Computed values

* MnCoP6 (C2/m): r²SCAN + spin-orbit coupling μ₀M_spin 0.19 T
* BaCuCrS3 (Cmcm): r²SCAN + spin-orbit coupling μ₀M_spin 0.29 T
* Ta6Fe5Rh (Immm): r²SCAN + spin-orbit coupling μ₀M_spin 0.42 T
* Ti4MnSb2 (I4/mcm): r²SCAN + spin-orbit coupling μ₀M_spin 0.08 T
* Rb2CrBr2Cl2 (Cmce): r²SCAN + spin-orbit coupling μ₀M_spin 0.22 T
* Sc6Co5Pd (Cmmm): r²SCAN + spin-orbit coupling μ₀M_spin 0.10 T
* Ag2BiF6 (C2/m): r²SCAN + spin-orbit coupling μ₀M_spin 0.08 T
* Cs2LiVF6 (C2/m): r²SCAN + spin-orbit coupling μ₀M_spin 0.14 T
* MgCoNi14 (Amm2): r²SCAN + spin-orbit coupling μ₀M_spin 0.76 T
* Fe2Co5Si (Pbam): r²SCAN + spin-orbit coupling μ₀M_spin 1.75 T
* Ni6Pt5Cu (Immm): r²SCAN + spin-orbit coupling μ₀M_spin 0.53 T
* Ni8RhIr2 (C2/m): r²SCAN + spin-orbit coupling μ₀M_spin 0.78 T
* CsAlVF6 (Imma): r²SCAN + spin-orbit coupling μ₀M_spin 0.26 T